DFT results

We ran r²SCAN+rVV10 with HSE06 band edges on Cl at the S position (Cl_S) in GaS (space group P-6m2, hexagonal) (2i site at (2/3, 1/3, 0.15)) and found that its luminescence band width at 300 K for capture of a hole by the defect with charge 0 is 0.43 eV.

We ran PBEsol+DMFT on NbIr3 (space group P6_3/mmc, hexagonal) and found that its maximum dynamically screened moment of a d shell in the paramagnetic state is 0.000 μ_B, its largest equal-time local magnetic moment of any d shell is 1.700 μ_B and its effective mass enhancement is 1.009.

When VAl12 (space group Im-3, cubic) is calculated with DFT (r2SCAN), the plasma energy is 4.09 eV, the √⟨v_F²⟩ is 5.14 ×10⁵ m/s, the ρλ is 16.5 ×10⁻¹⁶ Ω m² and the transport spin polarization P_t is -8 %.

When Sc2Pd2Au (space group C2/c, monoclinic) is calculated with DFT (r2SCAN), the scandium 3d density of states at the Fermi energy per eV per scandium atom is 0.75, the palladium 4d density of states at the Fermi energy per eV per palladium atom is 0.14 and the gold 5d density of states at the Fermi energy per eV per gold atom is 0.075.

When Y2BiRuO8 (space group Cmmm, orthorhombic) is calculated with DFT (r2SCAN), the average volume per atom is 14 A^3/atom.

When ordered TiIn0.2Al0.8 (space group P4/mmm, tetragonal) is calculated with DFT (r2SCAN) (remark: metallic, and in good metals electrons carry most of the heat), the electronic heat conductivity λ_e at 300 K by the Wiedemann–Franz–Lorenz law is 37 W/m·K, the Pugh's ratio B/G is 1.66, the speed of sound (longitudinal) is 6.79 km s⁻¹, the v_t is 3.92 km s⁻¹, the Debye velocity is 4.35 km s⁻¹, the Debye temperature T_D is 508 K and the lower limit of lattice thermal conductivity is 1.2 W/m·K.

When monolayer ZrNI stacked on monolayer PbI2 is calculated with r²SCAN+rVV10 with HSE06 band edges, the conduction-band edge of ZrNI above that of PbI2 is 0.0455 eV.

When a native Th interstitial (Th_i) in ThNBr (space group P4/nmm, tetragonal) is calculated with r²SCAN+rVV10 with HSE06 band edges, the number of unpaired electrons (q = +4) is 0.00, the number of unpaired electrons (q = +3) is 1, the number of unpaired electrons (q = +1) is 3, the number of unpaired electrons (q = 0) is 2, the number of unpaired electrons (q = -1) is 1 and the number of unpaired electrons (q = -2) is 0.00.

We ran rMS-RPBEl on MnCoTe (space group F-43m, cubic) and found that its magnetic moment per atom is 1.3 μB per atom.

When LiInRh4O8 (space group F-43m, cubic) is calculated with r²SCAN + spin-orbit coupling (remark: The undoped crystal's own electrons and holes change the coefficient by 10 μV/K or more up to 10¹⁸ per cm³ at 600 K and up to 10²⁰ at 900 K, and the second set's often at heavier doping and lower temperature too. Those values, of which some even have their sign reversed, hang on the gap, and on giving electrons and holes the same relaxation time. r2SCAN usually makes a gap too narrow. HSE06 gives these bands a gap of 2.36 eV), the n_i(600 K) is 5.6e+16 per cm³ and the n_i(900 K) is 2.3e+18 per cm³.

We ran r²SCAN+rVV10 on SCl2 (space group P2_12_12_1, orthorhombic) and found that its hole effective mass along the c axis is 15 m0, its hole eff. mass (b direction) is 18 m0 and its hole mass along the a-axis is 20 m0.

We ran r²SCAN with HSE06 band edges on a missing Cd atom (V_Cd) in Cd2SnGeP4 (space group I-4, tetragonal) (2c (0, 0.5, 0.25)) (remark: further charges may be stable) and found that its number of unpaired electrons (q = +2) is 0.00, its number of unpaired electrons (q = +1) is 1 and its number of unpaired electrons (q = -2) is 0.00.

We ran r²SCAN with HSE06 band edges on Mn at the Sc position (Mn_Sc) in Sc2S3 (space group C2/m, monoclinic) (crystallographic site 2a located at 0, 0, 0) and found that its ZPL (h⁺ capture at q = -1) is 1.35 eV, its E_rel (h⁺ capture at q = -1) is 0.59 eV, its average phonon energy for hole capture in charge state -1 is 31 meV, its lower limit of the Huang-Rhys parameter for hole capture at q = -1 is 19.0, its classical barrier ΔE_b for non-radiative hole capture in the -1 charge state is 0.25 eV and its PL band maximum ħω_max for radiative capture of a VBM hole in charge state -1 is 0.77 eV.

When BaPt2Si2 (space group C2/m) is calculated with DFT (r2SCAN), the absorptive part of the interband relative permittivity at 0.5 eV is 10, the absorptive part of the interband relative permittivity at 0.75 eV is 10, the absorptive part of the interband relative permittivity at 1 eV is 11, the absorptive part of the interband relative permittivity at 1.25 eV is 11, the absorptive part of the interband relative permittivity at 1.5 eV is 16 and the absorptive part of the interband relative permittivity at 2 eV is 15.

We ran the RPA on formation and cohesion (on r²SCAN's orbitals) on Sc4In2O9 (space group P-3c1, trigonal) (remark: from fcc In) and found that its compound formation energy from RPA total energies is -3.16 eV/atom.

We ran hybrid DFT (HSE06) on the complex formed by Ge at the Si position and B at the Si position (Ge_Si–B_Si) in β-Si3N4 (remark: some electrons of B_Si–Ge_Si(-3) may be the host's own) and found that its (−1/−3) defect level above the top of the valence band is 5.18 eV and its (−1/−3) defect level below the bottom of the conduction band is 0.60 eV.